We ran DFT-PBEsol on O3TiV (#221) (remark: not the ground state) and found that its lowest q = 0 optical phonon frequency ν_opt (minus sign if imaginary) is -200.0 cm-1.
When cubic AlP (110)/orthorhombic ZnGeN2 (010) is calculated with r²SCAN+rVV10 with HSE06 band edges, the hole barrier from the film into the substrate is 0.99 eV and the electron barrier from the substrate into the film is -0.01 eV.
When Al8Ir2Mn (#71) is calculated with DFT-r2SCAN, the average on-site plus induced spin moment μ_s per Mn is 2.01 μ_B.
We ran r²SCAN+rVV10 on YSc2Te4 (Cmcm) and found that its Sc magnetic moment is 0.07 μ_B.
When CaRh2GaGe (I4mm) is calculated with DFT-PBEsol, the basal-plane ρλ is 16.90 10⁻¹⁶ Ω m², the c-axis resistivity–mean free path product is 11.54 10⁻¹⁶ Ω m², the Poisson's ratio (Hill) is 0.302, the v_L (polycrystal) is 4.926 km/s, the speed of sound (shear waves, polycrystal) is 2.625 km/s and the Debye temperature derived from elastic moduli is 335.3 K.
When Lu2Ni2Y5 (#15) is calculated with r²SCAN+rVV10, the V/N is 26 Å³/atom.
We ran DFT-r2SCAN on In3IrRhZr3 (#174) and found that its ħω_max is 30 meV.
When Be2H6Ru (#225) is calculated with PET-OMAD-S (machine-learned potential), the lowest q = 0 optical phonon frequency ν_opt (minus sign if imaginary) is -676.5 cm-1.